First-principles data

formula, space group, case, method, remark, result
Sc6AlTe2, P-62m, -, r2SCAN, -, volume scaling exponent of the magnetic moment -2.42; inverse volume compressibility 70.5 GPa
LaFBrI, "R3m, No. 160", -, BEEF-vdW, -, computed bandgap energy 2.4 eV
Sr2YNbO6 (strontium yttrium niobate), "Fm-3m, No. 225", -, r2SCAN, -, Sr-site Vzz 0.00 ×10²¹ V/m²; Y-site Vzz 0.00 ×10²¹ V/m²; Nb-site Vzz 0.00 ×10²¹ V/m²; O-site Vzz -2.29 ×10²¹ V/m²; asymmetry parameter of the electric field gradient at O 0.00; absolute value of the nuclear quadrupole coupling constant of oxygen 1.41 MHz
PtTiO4, "I41md, No. 109", -, HSE06, -, electronic dielectric constant 6.92; refractive index n 2.63; birefringence Δn 0.244; reflectivity below the band gap 0.202; electronic dipole polarizability 10.2 Å³ per formula unit
Mg2SiO4, P-3m1, interstitial H, r2SCAN with HSE06 band edges, -, E(1+/1-) - E_VBM 4.74 eV; E_CBM - E(1+/1-) 1.93 eV
BaSb2F12 (barium hexafluoroantimonate), "P-1, No. 2", -, r2SCAN+rVV10, -, effective mass of holes at 18° to the a-axis 12 m₀; hole effective mass mh* at 22° from the b* axis 31 m₀
La3NdO4Se3, "Amm2, No. 38", -, r2SCAN, 4f levels left out, E above hull 0.0 meV atom⁻¹; density ρ 6.23 g cm⁻³
TiTaGeC, "P63mc, No. 186", -, r2SCAN, -, "resistivity × MFP, worst axis 18.2 ×10⁻¹⁶ Ω m²"
Ca3Ni20Ge6, Fm-3m, -, r2SCAN, -, atomic volume 13 A^3/atom
GaBi, C2/m, -, r2SCAN+rVV10, -, elastic stiffness constant C46 1.2 GPa
AgTi4SnC2, "P-6m2, No. 187", -, PET-OMat-S (machine-learned potential), -, lowest q = 0 optical phonon frequency ν_opt (minus sign if imaginary) 65.33 cm-1
Ca2ThSi8O20, I422, -, r2SCAN, -, average net Bader charge per Ca atom 1.64 e; average net Bader charge per Th atom 2.97 e; average net Bader charge per Si atom 3.35 e; average net Bader charge per O atom -1.65 e